First-principles data

[DFT-PBEsol] Ta7Ir (Im-3m): unit cell volume = 272.0 Å³, number of formula units Z = 2
[r2SCAN+rVV10] PbCl₃ (Pmmn): unit cell volume = 215.3 Å³, number of formula units Z = 2
[DFT-PBEsol] PbSi₅C₆ (P3m1): unit cell volume (12 atoms) = 137.5 Å³
[DFT-r2SCAN] Ir₂BeSi (Fm3̄m): unit cell volume (16 atoms) = 189.1 Å³, volume per atom = 11.82 Å³